Simulation summary

compound	space group	theory	compression modulus [GPa]	experiment
trinickel silicide	I-4, #82	r2SCAN	212	-
IrO7Y3	P2_1/m, #11	r2SCAN	156	-
hafnium nitride	P6_3/mmc, #194	r2SCAN	274	HfN (rock salt, Fm-3m): bulk modulus = 306 GPa
NiAs-type titanium monoselenide	-	r2SCAN	80	-
AgPd9Zr2	P4/mmm, #123	r2SCAN	170	-
MgIn2P2	P63/mmc	r2SCAN	63	-
Y5Si4	P21/c	r2SCAN	76	-
HZO	I4_1/a, #88	r2SCAN	194	-